When Ni14MoNb (space group P4/mmm) is calculated with r2SCAN meta-GGA, the mean Bader charge (Nb) is 1.29 e, the mean Bader charge (Mo) is 0.79 e and the mean Bader charge (Ni) is -0.15 e.
When Cm2TeS2 (space group P-3m1) is calculated with r2SCAN+rVV10, the mean Bader charge (Cm) is 1.80 e, the mean Bader charge (Te) is -1.18 e and the mean Bader charge (S) is -1.21 e.